{"compound": "hexagonal Ca2In", "space_group": "P-62m", "method": "hybrid DFT (HSE06)", "cell volume V (Z = 3) [Å³]": 301.6, "volume per atom [Å³]": 33.52}
{"compound": "hexagonal CuHfPb", "space_group": "P6_3/mmc", "method": "DFT (LDA)", "cell volume V (6 atoms) [Å³]": 109.1}
{"compound": "orthorhombic AsMgPSi", "space_group": "I2_12_12_1", "method": "DFT (LDA)", "cell volume V [Å³]": 345.9, "number of atoms in the cell": 16, "volume per atom [Å³]": 21.62}
{"compound": "monoclinic AsGa6Sb5", "space_group": "Cm", "method": "DFT (PBEsol)", "cell volume V (Z = 2) [Å³]": 661.0}
{"compound": "monoclinic BaCaSr2Te4", "space_group": "P2/m", "method": "DFT (PBEsol)", "cell volume V (8 atoms) [Å³]": 290.8}
{"compound": "monoclinic AsSTe2Y4", "space_group": "P2/m", "method": "r²SCAN+rVV10", "cell volume V (8 atoms) [Å³]": 205.8, "volume per atom [Å³]": 25.72}
{"compound": "rhombohedral scandium oxide", "space_group": "R-3", "method": "rigid-ion Morse (force field)", "cell volume V (hexagonal axes) [Å³]": 371.1, "number of formula units Z": 6}
{"compound": "monoclinic hafnium titanate", "space_group": "P2/c", "method": "r²SCAN+U", "cell volume V (12 atoms) [Å³]": 133.3}
{"compound": "tetragonal Al8Fe4Y", "space_group": "I4/mmm", "method": "DFT (PBE)", "cell volume V [Å³]": 380.4, "number of formula units Z": 2}
{"compound": "tetragonal HgLi2SiTe4", "space_group": "I-4", "method": "r²SCAN+rVV10", "cell volume V (16 atoms) [Å³]": 487.4}
{"compound": "orthorhombic Si6Ta2V", "space_group": "C222", "method": "revTPSS", "cell volume V [Å³]": 246.4, "number of formula units Z": 2}
{"compound": "orthorhombic sodium metavanadate", "space_group": "Pnma", "method": "DFT (PBE)", "cell volume V [Å³]": 305.6, "number of formula units Z": 4}
{"compound": "PbGePBr", "space_group": "Pmn21", "method": "rev-vdW-DF2", "cell volume V [Å³]": 204.8, "number of atoms in the cell": 8}
{"compound": "tetragonal Co5ScZr4", "space_group": "P4/mmm", "method": "DFT (PBEsol)", "cell volume V (10 atoms) [Å³]": 154.4}
{"compound": "rocksalt lead selenide", "method": "DFT (PBE)", "cell volume V (Z = 4) [Å³]": 240.4, "volume per atom [Å³]": 30.05}
{"compound": "tetragonal CuLiS4SiZn", "space_group": "I-4", "method": "DFT (r2SCAN)", "cell volume V [Å³]": 294.7, "number of formula units Z": 2}
{"compound": "hexagonal GaTiZn", "space_group": "P6_3/mmc", "method": "r²SCAN+D3(BJ)-ATM", "cell volume V [Å³]": 89.30, "number of atoms in the cell": 6}
{"compound": "TaNbCo4Al6", "space_group": "I4/mmm", "method": "r²SCAN+rVV10", "cell volume V [Å³]": 310.0, "number of formula units Z": 2, "volume per atom [Å³]": 12.92}
{"compound": "rhombohedral GeSiSn3", "space_group": "R3m", "method": "DFT (r2SCAN)", "cell volume V (hexagonal axes) [Å³]": 882.9, "number of formula units Z": 6}
{"compound": "hexagonal GeSeSnTe", "space_group": "P-6m2", "method": "r²SCAN+D3(BJ)", "cell volume V (8 atoms) [Å³]": 275.8}
{"compound": "cubic NbPt3", "space_group": "Pm-3m", "method": "hybrid DFT (HSE06)", "cell volume V [Å³]": 62.05, "number of formula units Z": 1}
{"compound": "orthorhombic AsGaInSb", "space_group": "Pmm2", "method": "MACE-MPA-0 (machine-learned potential)", "cell volume V [Å³]": 119.2, "number of atoms in the cell": 4}
{"compound": "monoclinic Al6N5P", "space_group": "Cm", "method": "DFT (PBEsol)", "cell volume V [Å³]": 283.3, "number of formula units Z": 2}
{"compound": "cubic AsBa2S6Sc", "space_group": "Fm-3m", "method": "vdW-DF2", "cell volume V [Å³]": 1071, "number of atoms in the cell": 40}
{"compound": "orthorhombic Hf3SnZr2", "space_group": "Cmmm", "method": "DFT (r2SCAN)", "cell volume V (Z = 2) [Å³]": 267.1, "volume per atom [Å³]": 22.26}
{"compound": "rhombohedral STeW", "space_group": "R3m", "method": "PBE+D3(BJ)", "cell volume V (hexagonal axes) [Å³]": 185.1, "number of atoms in the cell": 9}
{"compound": "tetragonal Cu2PdZr2", "space_group": "I4/mmm", "method": "BEEF-vdW", "cell volume V [Å³]": 170.8, "number of atoms in the cell": 10}
{"compound": "orthorhombic HfNTi", "space_group": "Cmmm", "method": "optB88-vdW", "cell volume V [Å³]": 166.6, "number of atoms in the cell": 12}
{"compound": "tetragonal GeTa", "space_group": "I4_1md", "method": "hybrid DFT (HSE06)", "cell volume V [Å³]": 141.9, "number of formula units Z": 4}
{"compound": "orthorhombic Cd2HgPbSe4", "space_group": "Ama2", "method": "DFT (r2SCAN)", "cell volume V (32 atoms) [Å³]": 1012}
{"compound": "Ni3ZnAl2", "space_group": "P4/mmm", "method": "DFT (LDA)", "cell volume V (Z = 1) [Å³]": 67.91}
{"compound": "orthorhombic Fe3NS2", "space_group": "Cmc2_1", "method": "DFT (r2SCAN)", "cell volume V [Å³]": 379.2, "number of atoms in the cell": 24}